{"formula": "PbTi3O7", "sg": "P21/m, monoclinic", "xc": "DFT (r2SCAN)", "per-axis u_rms of O at T = 0 K [pm]": 5.7, "per-axis u_rms of O at T = 300 K [pm]": 8.1, "per-axis u_rms of Ti at T = 0 K [pm]": 3.9, "per-axis u_rms of Ti at T = 300 K [pm]": 6.7, "per-axis u_rms of Pb at T = 0 K [pm]": 3.5, "per-axis u_rms of Pb at T = 300 K [pm]": 9.4}